Computed values

## Nb1 Ta4 Ti1 (F-43m, cubic)
DFT-LDA results
density of states within about 0.2 eV of the Fermi level: 1.484 states/eV per atom

## Ba2EuBiO6 (P-1)
r²SCAN results
hole mass (at 7° from [01−1]): 1.9 m_e
hole mass (at 7° from [011]): 6.0 m_e
hole mass (at 3° from the normal to the bc plane): 31 m_e

## Ge1 O4 Sn1 (Cmmm, orthorhombic)
r²SCAN results
percent change of axes for 1 percent of volume (a): 0.38
percent change of axes for 1 percent of volume (b): 0.42
percent change of axes for 1 percent of volume (c): 0.20

## ZnGeP2(100)/BaO2(001) junction
r2SCAN+rVV10 results
work of separation: 1.30 J/m²
shortest distance across: 1.50 Å
interface dipole: -0.646 eV